Within r2SCAN+rVV10, paired Si-on-Sn and Sn-on-Si antisites in Hg$_{2}$SnSiAs$_{4}$ (space group I-4) (charge: 0) is found to have an energy to exchange two nearby atoms of 0.20 eV. Ni$_{4}$P$_{3}$S$_{5}$ (space group R3) was studied in DFT (r2SCAN), where its formation energy equals -0.40 eV per atom. MgFeRhO4 (space group P4122) was studied in r2SCAN+U, where its nearest neighbours (Mg–O) equals 1.98 Å, its nearest neighbours (Fe–O) equals 2.03 Å and its nearest neighbours (Rh–O) equals 2.05 Å. Within DFT (r2SCAN), TlBeB$_{3}$O$_{6}$ (space group Pna2$_{1}$) is found to have an energy above hull of 0.0 meV/atom, a cohesive energy of 6.23 eV/atom, a density of 4.27 g/cm³ and a formation energy with spin-orbit coupling of -2.441 eV/atom. Within HSE06 + SOC, Pt$_{3}$Bi$_{2}$Se$_{2}$ (space group I2$_{1}$3) is found to have a undoped Seebeck coefficient with scattering by density of states (300 K) of -2 μV/K, a undoped Seebeck coefficient with scattering by density of states (600 K) of -5 μV/K and a undoped Seebeck coefficient with scattering by density of states (900 K) of -10 μV/K. Within DFT (r2SCAN), MgGaAlTe$_{2}$Se$_{2}$ (space group P1) is found to have a powder d of 31.1 pm/V, a largest d with pump and harmonic polarised alike of 57.2 pm/V and a Miller ratio of 0.205 pm/V. Within DFT (r2SCAN), Ag3InSn2 (space group Cmcm) is found to have an interband ε2 (3 eV) of 8.5 and an interband ε2 (5 eV) of 3.1. Within DFT (r2SCAN), YbMgF$_{4}$ (space group C2/c) is found to have a formation energy of -3.89 eV per atom. Within HSE06 + SOC, monoclinic RhBi$_{2}$ is found to have a undoped Seebeck coefficient (300 K) of 34 μV/K, a undoped Seebeck coefficient (600 K) of 14 μV/K and a undoped Seebeck coefficient (900 K) of -2 μV/K. C$_{12}$H$_{12}$F$_{12}$ (space group P-1) was studied in r2SCAN+rVV10, where its elastic constant (C45) equals 2.2 GPa, its elastic constant (C46) equals 4.5 GPa and its elastic constant (C56) equals -0.1 GPa. Within QSGW, Rb$_{2}$In$_{2}$(Te$_{4}$O$_{10}$)(TeO$_{3}$)$_{2}$ (space group P-1) (r²SCAN-relaxed geometry) is found to have a theoretical band gap of 6.27 eV. PbF$_{3}$ (space group I4/mmm) was studied in DFT (r2SCAN) (remark: doubtful), where its hole mass (harmonic mean over directions) equals 0.890 m_e. Within DFT (r2SCAN), LiRuAs (space group P4/nmm) is found to have a mean Bader charge (Li) of 0.88 e, a mean Bader charge (Ru) of -0.29 e and a mean Bader charge (As) of -0.58 e. Within r2SCAN+rVV10, P63/mmc Zr(0001) on F-43m InAs(111)A (remark: this method failed a lab check: work of separation) is found to have a work of separation of 2.65 J/m². BaLa$_{2}$WO$_{7}$ (space group P2$_{1}$/c) was studied in r2SCAN shifted to the HSE06 gap, where its onset of direct absorption at 1 per μm equals 4.61 eV, its theoretical onset above band gap equals 0.17 eV, its onset of direct absorption at 10 per μm equals 4.87 eV, its direct absorption at 589 nm equals 0.00 per μm and its efficiency of an ideal solar cell 0.5 μm thick by direct absorption equals 0.0 %. Within DFT (PBEsol), Ti$_{2}$Cd (space group I4/mmm) is found to have a lowest optical phonon at the zone centre (negative if imaginary) of 108.9 cm⁻¹.